Calculated properties

Formula	Space group	Method	Volume of the conventional unit cell (Z = 4) [Å³]	Volume per atom [Å³]
monoclinic ZnAl$_{2}$SnO$_{6}$	P2$_{1}$/c	r2SCAN+rVV10	393.2	9.830